Calculated properties

Crystal; Space group; Functional; Result
Pa2H2SeS; P-3m1; r2SCAN meta-GGA; "CIELAB lightness L* 61; CIELAB red-green coordinate a* 4; colour coordinate b* 10; colour coordinate C* (CIELAB) 11"
trigonal CaMgPd2Si2; P-3m1, trigonal; GAM; lowest q = 0 optical phonon frequency ν_opt (minus sign if imaginary) 96.79 cm^-1